| formula | space group | case | method | calculated band gap [eV] | observed |
|---|---|---|---|---|---|
| Ba1 La1 O6 Zr2 | P4/mmm, tetragonal | - | HSE06 hybrid DFT | 0.00 | - |
| Co1 Hf2 | P-3m1, trigonal | - | optB88-vdW | 0.00 | Co1 Hf2 (E9_3, Fd-3m): band gap 0 eV (a metal, no gap) |
| Ge1 Ni1 Sr1 | P2_13, cubic | - | r2SCAN meta-GGA | 0.00 | - |
| B6P (boron subphosphide) | R-3m, rhombohedral | on the r2SCAN structure | HISS | 3.50 | band gap 3.4 eV (rhombohedral, 298 K, indirect) |
| Bi1 Se6 Sn5 | Amm2, orthorhombic | - | rev-vdW-DF2 | 0.00 | - |
| C10H8N8Pt | C2/c, monoclinic | - | HSE06 hybrid DFT | 2.87 | - |
| Co1 Ga4 Pd1 Sc2 | Amm2, orthorhombic | - | r2SCAN meta-GGA | 0.00 | - |
| Rh5 Ta4 | - | slab cut parallel to the (100) plane, about 8 Å thick ({110} on the underlying cubic axes), with Cu for the outermost Rh | HSE06 hybrid DFT | 0.00 | - |